DFT results

| Crystal | Symmetry | Theory | Refractive index in the long-wavelength limit | ε∞ | Index of refraction n for 589 nm light | Birefringence in the long-wavelength limit | Birefringence at 589 nm | νd |
|---|---|---|---|---|---|---|---|---|
| triclinic C12H12BIN2O3 | P-1, no. 2 | r2SCAN+rVV10 shifted to the HSE06 gap | 1.81 | 3.28 | 1.86 | 0.440 | 0.495 | 21 |
| triclinic C11H7ClN4O | P-1, no. 2 | r2SCAN+rVV10 shifted to the HSE06 gap | 1.88 | 3.52 | 1.97 | 0.585 | 0.717 | 11 |
| triclinic C16H15NO2S | P-1, no. 2 | r2SCAN+rVV10 shifted to the HSE06 gap | 1.83 | 3.35 | 1.90 | 0.424 | 0.523 | 14 |
| rhombohedral Fr3(B12H12)Br | R-3m, no. 166 | r2SCAN shifted to the HSE06 gap | 1.77 | 3.13 | 1.80 | 0.003 | 0.004 | 42 |